Simulation summary

crystal  symmetry  system  method  result
CaAg2Al3  P6/mmm  -  DFT-PBEsol  G 53 GPa; modulus of elasticity 130 GPa
Y2Cu4AlGe3  P-4m2  -  DFT-r2SCAN  mean interband ε″ (800–2500 nm) 27
CsTlOsO4  I-4  -  r2SCAN+rVV10 shifted to the HSE06 gap  refractive index extrapolated to infinite wavelength 1.95; high-frequency dielectric constant ε∞ 3.79; n at 589 nm 2.06; long-wavelength birefringence 0.190; double refraction for 589 nm light 0.215; optical absorption edge at 1 μm⁻¹ (direct transitions only) 2.58 eV
C11H14AuCl4NOS  P-1  -  r2SCAN+rVV10  hole effective mass mh* at 5° to the [110] axis 20 m_e
C28H28N2O4  P-1  -  r2SCAN+rVV10 shifted to the HSE06 gap  optical absorption edge at 1 μm⁻¹ (direct transitions only) 3.40 eV; calculated absorption threshold measured from the band-gap energy 0.02 eV; optical absorption edge at 10 μm⁻¹ (direct transitions only) 3.45 eV; direct-transition absorption coefficient α(589 nm) 0.00 per μm; ideal solar cell efficiency for a 0.5 μm thick absorber with direct absorption only 1.6 %
BaLa2O3  P-3m1  -  AM05+U+SOC  calculated bandgap 0.00 eV
BaPbSrCaTe4  P2/m  -  DFT-r2SCAN  crystal density 5.429 g/cm³; avg. NN distance rNN 3.318 angstrom; a 8.185 angstrom; unit cell dimension b 4.733 angstrom; unit-cell edge length c 8.226 angstrom; β (conventional cell) 109.4 deg
BaAgCmTe3  Cmcm  -  r2SCAN+rVV10  total magnetization 0.00 μB per formula unit
MnP-type nickel germanide  -  -  G0W0@r2SCAN  τe at 2 eV (G₀W₀) 9.1 fs; G0W0 electron inelastic scattering length at 2 eV 7.4 nm; G0W0 electron inelastic scattering length at 5 eV 1.7 nm; G0W0 quasiparticle lifetime of holes 2 eV below the Fermi level 9.4 fs; inelastic scattering length of holes at 2 eV in the G0W0 approximation 1.0 nm
samarium tantalate  P2/c  at a temperature of 600 K  DFT-r2SCAN  cubic-to-harmonic force ratio in percent at classical thermal displacements 20; percentage of the inverse lifetime of heat-carrying phonons due to four-phonon collisions 8; 100 × κC/(κP + κC) 12
K3Ta(O2)4  I-42m  -  DFT-r2SCAN  elastic stiffness constant C11 90.1 GPa; elastic stiffness constant C12 28.6 GPa; elastic stiffness constant C13 16.9 GPa; elastic stiffness constant C33 54.0 GPa; elastic stiffness constant C44 12.7 GPa; elastic stiffness constant C66 17.3 GPa
Pt3Cu2  P-3m1  -  DFT-r2SCAN  bare Drude plasma energy 7.28 eV; smallest eigenvalue of the unscreened plasma frequency tensor 5.37 eV; negative of the ratio of the real to the imaginary part of the permittivity at 633 nm 0.79; αs (opaque sample) 26 %; daylight transmittance of a 10 nm film 25 %; spectral width of the indefinite-permittivity range 0.00 eV